crystal; space group; case; method; result; measured
CuRh4Sb3Sr2; P-4m2; -; PBEsol+DMFT; Sommerfeld coefficient 17.81 mJ/(mol K²); -
Cu2Ga2La; I4/mmm; -; r2SCAN; "E_above_hull 15 meV per atom; cohesive energy per atom 3.96 eV/atom; DOS at E_F 0.55 per eV per atom; bare linear specific-heat coefficient γ_b 6.45 mJ/(mol K²); density 7.32 g/cm^3"; -
CrIr3; Pm-3m; +1.5% uniaxial strain along [111], other dimensions held; PBEsol+DMFT; Sommerfeld coefficient 18.996 mJ/(mol K²); -
Ba2SnS4; P21/c; -; r²SCAN, harmonic; "r2SCAN first phonon gap ω_top/ω_bottom (no gap = 1) 1.06; r2SCAN zero-point vibrational energy 29.8 meV per atom; vibrational entropy S_vib at 298 K (r2SCAN) 265.3 J/(mol K)"; -
PtAgAu; C2/m; -; r2SCAN; "E_above_hull 52 meV per atom; cohesive energy per atom 4.00 eV/atom; DOS at E_F 0.37 per eV per atom; bare linear specific-heat coefficient γ_b 2.61 mJ/(mol K²); density 16.7 g/cm^3; formation energy per atom including spin-orbit coupling -0.004 eV/atom"; -
Al3Cu2La3; Cmcm; -; r2SCAN; "E_above_hull 41 meV per atom; cohesive energy per atom 4.16 eV/atom; DOS at E_F 0.61 per eV per atom; bare linear specific-heat coefficient γ_b 11.44 mJ/(mol K²); density 5.63 g/cm^3"; -
CoTa2; I4/mcm; +2% biaxial strain in the (110) plane; PBEsol+DMFT; Sommerfeld coefficient 6.684 mJ/(mol K²); -
Ag3Cl6F2Pt; C2/m; -; r2SCAN; "E_above_hull 43 meV per atom; cohesive energy per atom 2.78 eV/atom; DOS at E_F 0.22 per eV per atom; bare linear specific-heat coefficient γ_b 6.4 mJ/(mol K²); density 4.97 g/cm^3; formation energy per atom including spin-orbit coupling -0.800 eV/atom"; -
Ga2ScSr; P4/mmm; -; r2SCAN; "E_above_hull 76 meV per atom; cohesive energy per atom 3.39 eV/atom; DOS at E_F 0.50 per eV per atom; bare linear specific-heat coefficient γ_b 4.68 mJ/(mol K²); density 4.85 g/cm^3"; -
Ag2Co2CuRu; C2/m; -; PBEsol+DMFT; Sommerfeld coefficient 103.14 mJ/(mol K²); -
NTa; P-62m; -; r²SCAN, harmonic; "r2SCAN first phonon gap ω_top/ω_bottom (no gap = 1) 2.17; r2SCAN zero-point vibrational energy 74.4 meV per atom; vibrational entropy S_vib at 298 K (r2SCAN) 36.0 J/(mol K)"; NTa (phase not stated): standard entropy = 42.7 J/(mol K) (298 K)
ScHfZn4; Pmmm; -; r2SCAN; "E_above_hull 9 meV per atom; cohesive energy per atom 3.05 eV/atom; DOS at E_F 0.63 per eV per atom; bare linear specific-heat coefficient γ_b 8.88 mJ/(mol K²); density 8.02 g/cm^3; formation energy per atom including spin-orbit coupling -0.339 eV/atom"; -
Fe4P2Sc(100) surface; P42/mnm; 10.2 Å film; PBEsol+DMFT; Sommerfeld coefficient 64.750 mJ/(mol K²); -
CrSe4Ta4; Pbam; -; r²SCAN+rVV10; "E_above_hull 37 meV per atom; cohesive energy per atom 5.99 eV/atom; DOS at E_F 0.17 per eV per atom; bare linear specific-heat coefficient γ_b 3.51 mJ/(mol K²); density 8.99 g/cm^3; formation energy per atom including spin-orbit coupling -0.666 eV/atom"; -
CuSe4V2; C2/m; -; PBEsol+DMFT; Sommerfeld coefficient 26.789 mJ/(mol K²); -
BaSr2RuO5; Immm; -; r2SCAN; "E_above_hull 0.0 meV per atom; cohesive energy per atom 5.38 eV/atom; DOS at E_F 0.10 per eV per atom; bare linear specific-heat coefficient γ_b 2.16 mJ/(mol K²); density 5.99 g/cm^3"; -
MnNi12Sb3; P4/mmm; -; r2SCAN; "E_above_hull 28 meV per atom; cohesive energy per atom 4.29 eV/atom; DOS at E_F 0.60 per eV per atom; bare linear specific-heat coefficient γ_b 22.7 mJ/(mol K²); density 9.53 g/cm^3; formation energy per atom including spin-orbit coupling -0.115 eV/atom"; -
AgSi2BO6; C2/c; -; r2SCAN; "constant-volume heat capacity at 50 K 28 J/(mol K); constant-volume heat capacity at 100 K 60 J/(mol K); constant-volume heat capacity at 200 K 113 J/(mol K); constant-volume heat capacity at 298 K 151 J/(mol K); constant-volume heat capacity at 600 K 210 J/(mol K); constant-volume heat capacity at 1000 K 233 J/(mol K)"; -
Co2Ge3Ni5Si; P3m1; -; PBEsol+DMFT; Sommerfeld coefficient 18.12 mJ/(mol K²); -
MnMo2NSn; P4/mmm; -; r2SCAN; "E_above_hull 128 meV per atom; cohesive energy per atom 4.65 eV/atom; DOS at E_F 0.53 per eV per atom; bare linear specific-heat coefficient γ_b 6.25 mJ/(mol K²); density 8.99 g/cm^3; formation energy per atom including spin-orbit coupling -0.145 eV/atom"; -
CoNi7Si8; P-1; -; PET-OMat, by thermodynamic integration; "melting temperature T_m calculated with a foundation potential 1080 K; heat of fusion by a universal potential 274 kJ/mol; solid-to-liquid volume change predicted by a foundation-model potential 1.8 %"; -
PtS5Ta2; Cmcm; -; r²SCAN+rVV10; "E_above_hull 104 meV per atom; cohesive energy per atom 5.72 eV/atom; DOS at E_F 0.10 per eV per atom; bare linear specific-heat coefficient γ_b 2.00 mJ/(mol K²); density 7.23 g/cm^3; formation energy per atom including spin-orbit coupling -0.935 eV/atom"; -
Ni6SiZn5; Immm; -; r2SCAN; "E_above_hull 0.0 meV per atom; cohesive energy per atom 3.65 eV/atom; DOS at E_F 0.37 per eV per atom; bare linear specific-heat coefficient γ_b 10.3 mJ/(mol K²); density 8.55 g/cm^3"; -
Ni2AuCu; I-4m2; (100) surface, 5.5 Å film; PBEsol+DMFT; Sommerfeld coefficient 88.96 mJ/(mol K²); -